GaAg₃ (space group Pm3̄m) ((111) biaxial strain, ε = +1.6%) was studied in vdW-DF3-opt1, where its minimum optical phonon frequency ω_min at the Γ point (imaginary modes negative) equals 78.31 cm^-1. Within SevenNet-l3i5 (machine-learned potential), Pd2Ag3 (space group R-3m) is found to have a minimum optical phonon frequency ω_min at the Γ point (imaginary modes negative) of 45.51 cm^-1.